Calculated properties

Q: What does r2SCAN+rVV10 give for Cr2Ru in P-3m1 (remark: doubtful; another spin order may be lower)?
A: The total magnetic moment is 2.07 μB per formula unit.

Q: What does r2SCAN+rVV10 give for Re₄Te₃S₅ in R3m?
A: The total magnetic moment is 0.00 μB per formula unit.

Task: estimate the r2SCAN+rVV10 result for Nd₃Se₄ in I4̄3d (remark: 4f moments left out).
Answer: total magnetic moment 0.00 μB per formula unit

Task: estimate the r2SCAN result for NbCrB4 in P6/mmm.
Answer: total magnetic moment 0.00 μB per formula unit

Task: estimate the r2SCAN+U result for Fe₂O(BO₃) warwickite in P2₁/c.
Answer: total magnetic moment 0.00 μB per formula unit

Q: What does PBE give for LaZrNb₈ in P4/nmm?
A: The total magnetic moment is 0.00 μB per formula unit.

Task: estimate the r2SCAN result for Sc6Ru2Al in Immm.
Answer: total magnetic moment 0.00 μB per formula unit

Task: estimate the r2SCAN+rVV10 result for Ba₅Te₄I₆ in P4/n.
Answer: total magnetic moment 0.00 μB per formula unit

Q: What does optB86b-vdW give for monoclinic NiWO₄ (remark: in its own antiferromagnetic order)?
A: The total magnetic moment is 0.00 μB per formula unit.

Q: What does r2SCAN give for ThRhH₅ in P6̄m2?
A: The total magnetic moment is 0.00 μB per formula unit.

Task: estimate the r2SCAN result for La15Ni8O32 in Cm (remark: the magnetic order is undecided).
Answer: total magnetic moment 9.00 μB per formula unit

Task: estimate the r2SCAN result for CaNiSn in P2₁3.
Answer: total magnetic moment 0.00 μB per formula unit

Q: What does r2SCAN+U give for Mg2FeF6 in P42/mnm?
A: The total magnetic moment is 4.00 μB per formula unit.

Q: What does PBE+U give for CoZr3O4F6 in Fm-3m?
A: The total magnetic moment is 0.00 μB per formula unit.

Q: What does PBEsol give for Co₂Cu₃ in R3̄m (remark: other calculations of this phase find no net moment)?
A: The total magnetic moment is 3.03 μB per formula unit.

Q: What does r2SCAN give for Nb₃Au in P4/nmm?
A: The total magnetic moment is 0.00 μB per formula unit.

Q: What does r2SCAN give for Zn3CoO4 in P3m1?
A: The total magnetic moment is 0.00 μB per formula unit.

Q: What does r2SCAN give for BaZn₄O₅ in I4/mcm?
A: The total magnetic moment is 0.00 μB per formula unit.

Q: What does r2SCAN+rVV10 give for Bi₃Ga₅O₁₂ in R3c?
A: The total magnetic moment is 0.00 μB per formula unit.

Q: What does HSE06 give for KCd₄P₃ in R3̄m?
A: The total magnetic moment is 0.00 μB per formula unit.

Q: What does r2SCAN give for AuCd₂ in Fm3̄m?
A: The total magnetic moment is 0.00 μB per formula unit.

Task: estimate the r2SCAN+rVV10 result for VSnS₄ in C2/m (remark: another spin order may be lower).
Answer: total magnetic moment 1.00 μB per formula unit

Q: What does AM05 give for Sr₂FeNiO₆ in P4/mmm (remark: doubtful)?
A: The total magnetic moment is 4.27 μB per formula unit.

Task: estimate the SCAN result for MnSn2 in I4/mcm (remark: other calculations of this phase find no net moment).
Answer: total magnetic moment 2.39 μB per formula unit